formula & space group & method & result \\
\hline
platinum mercury arsenide (PtHg$_{7}$As$_{16}$) & P$\bar{1}$, no. 2 & r²SCAN+rVV10 & unit-cell volume (24 atoms) 549.6 Å³; volume per atom 22.90 Å³ \\
Sb4Se3STe2 & Pm & r²SCAN+D4 & cell volume 285.9 Å³; number of atoms in the cell 10 \\
ordered Ni$_{2}$Sn$_{0.5}$Si$_{0.5}$O$_{4}$ & F$\bar{4}$3m, no. 216 & HSE06 hybrid DFT & unit-cell volume 573.3 Å³; number of atoms in the cell 56 \\
rubidium aluminum bromide (RbAlBr$_{6}$) & P1, no. 1 & HSE06 hybrid DFT & cell volume V 345.2 Å³; number of formula units Z 1 \\